Formula  Symmetry  Method  Curie temperature [K]  Magnetic ordering temperature in the mean-field approximation [K]  Curie–Weiss temperature [K]  Magnon band width [meV]
MnCoN2  No. 122  r2SCAN meta-GGA  1160  1600  -1510  516